Task: estimate the r2SCAN+rVV10 shifted to the HSE06 gap result for ReCl3 (R-3m).
Answer: refractive index n (λ → ∞) 2.47, high-frequency dielectric constant 6.11, birefringence in the long-wavelength limit 0.242, birefringence at a wavelength of 589 nm 1.529 and direct absorption edge (α = 1 μm⁻¹) 1.56 eV